First-principles data

## SrPd2Sn2 [I4/mmm]
r2SCAN results
ε′(633 nm): -5.8
dielectric loss factor ε″ at 633 nm wavelength: 7.5

## NdZn3 [Pnma]
r2SCAN results
ε′(633 nm): -0.57
dielectric loss factor ε″ at 633 nm wavelength: 23

## rhombohedral V2CSe2 [No. 166]
r²SCAN+rVV10 results
ε′(633 nm): 12
dielectric loss factor ε″ at 633 nm wavelength: 16

## orthorhombic SrY4S6 [No. 63]
r2SCAN results
ε′(633 nm): -0.45
dielectric loss factor ε″ at 633 nm wavelength: 4.7

## rhombohedral CaCu3S3 [No. 148]
r2SCAN results
ε′(633 nm): 4.7
dielectric loss factor ε″ at 633 nm wavelength: 0.98

## γ′-WCo3
r2SCAN results
ε′(633 nm): 5.2
dielectric loss factor ε″ at 633 nm wavelength: 65

## InZr2S4 [P2/m]
r²SCAN+rVV10 results
ε′(633 nm): 7.4
dielectric loss factor ε″ at 633 nm wavelength: 3.6

## rhombohedral LaMgAg4Zn2 [No. 166]
r2SCAN results
ε′(633 nm): -14
dielectric loss factor ε″ at 633 nm wavelength: 12

## cubic MnFeSb [No. 216]
r2SCAN results
ε′(633 nm): 5.3
dielectric loss factor ε″ at 633 nm wavelength: 13

## monoclinic La2GaSi2 [No. 12]
r2SCAN results
ε′(633 nm): 4.3
dielectric loss factor ε″ at 633 nm wavelength: 19

## CaYAg6 [C2/m]
r2SCAN results
ε′(633 nm): -8.2
dielectric loss factor ε″ at 633 nm wavelength: 7.9

## orthorhombic VMoRhPt [No. 47]
r2SCAN results
ε′(633 nm): -1.5
dielectric loss factor ε″ at 633 nm wavelength: 45